Simulation summary

With the study of a defect (r²SCAN, against HSE06's band edges), we obtain for a substitutional Zn impurity at the Al site in Al4C2SeS (I-4, no. 82) a mid-gap defect formation energy in the most favourable chemical-potential limit of 2.05 eV.
Calculations on a H interstitial defect in white P (P-1, no. 2) with the study of a defect (r²SCAN+rVV10, against HSE06's band edges) yield a mid-gap defect formation energy in the most favourable chemical-potential limit of 1.84 eV.
Calculations on a substitutional N impurity at the C site in Sr2C3 (C2/m, no. 12) with the study of a defect (r²SCAN+rVV10, against HSE06's band edges) yield a mid-gap defect formation energy in the most favourable chemical-potential limit of 0.21 eV.
With the study of a defect (r²SCAN, against HSE06's band edges), we obtain for a N interstitial defect in Zn2SiO4 (I-42d, no. 122) a mid-gap defect formation energy in the most favourable chemical-potential limit of 5.45 eV and an interstitial formation energy at mid-gap (elemental reference) of 4.42 eV.